DFT results

Formula	Space group	Method	Remark	Total magnetization per formula unit [μB]
La₂CoPtO₆	P2₁/c	N12	other calculations of this phase find no net moment	3.0
IrNi₂Cu₃	P3m1	DFT (PBE)	another spin order may be lower	1.21
Fe₃Al₂Si₄	Cmcm	r²SCAN0	-	0.60
MgIn₂Si₂O₈	P2₁/c	r2SCAN meta-GGA	-	0.00
MnPd6Cu3	P21/m	r2SCAN meta-GGA	-	0.00
NaLiCuOF₂	P1	r2SCAN meta-GGA	the magnetic order is undecided	1.00
Ta₃Te₅	C2/m	r2SCAN meta-GGA	-	0.00
NaGdP₂S₆	P-1	r2SCAN meta-GGA	-	7.0
Ba₄SbCl₅	Immm	HSEsol	-	0.00
ScSb3Te6	P-3m1	r²SCAN+rVV10	-	0.00
TbThNi₂	Amm2	r2SCAN meta-GGA	4f moments left out	0.00
BaGd₂Si₂S₈	Cc	r2SCAN meta-GGA	-	0.00
Eu2RhPt	Amm2	r2SCAN meta-GGA	the magnetic order is undecided	13.27
Rb₃CePu₃S₈	R-3m	r²SCAN+rVV10	-	15.0
Zr₆NiGa₂	P-62m	r2SCAN meta-GGA	the magnetic order is undecided	0.71
PtS₂	Fd-3m	HSE06 hybrid DFT	-	0.00
Rb₂Na₄Ni₂O₅	P4₂/mnm	PBE+U	-	0.00
CeRe₅B₄	P2/m	r2SCAN meta-GGA	-	0.00
Cs6Cr2O7	P21/c	PBE+U	-	0.00
Ti2Al5Si	P4/mmm	r2SCAN meta-GGA	-	0.00
Ag8Ir(BC4N4)7(CN)4	P1	r2SCAN meta-GGA	-	0.00
Sn₂PSe	R-3m	r2SCAN meta-GGA	-	0.00
CoPt7	I4/mmm	HSE06 hybrid DFT	another spin order may be lower	4.75
BaSrLa₂Mg₂As₂O₁₂	P4₂/nnm	r2SCAN meta-GGA	-	0.00
CoNiCl₆	P-31m	DFT-LDA	another spin order may be lower	1.00
BaInNb2N5	Cmcm	r2SCAN meta-GGA	-	0.00
CrMn₂Br₆	C2/m	r²SCAN+rVV10	another spin order may be lower	14.00
RbMgSF	P6₃mc	r²SCAN+rVV10	-	0.00
NdPt₂Zn₄	P4₂/mnm	r2SCAN meta-GGA	4f moments left out	0.00
BaMoF₆	R-3m	r²SCAN+D3(BJ)-ATM	another spin order may be lower	2.0
Fe₆CoNi₅	P2/m	DFT-LDA	another spin order may be lower	19.47
Cu₂Be₃S₄	C2	r2SCAN meta-GGA	-	0.00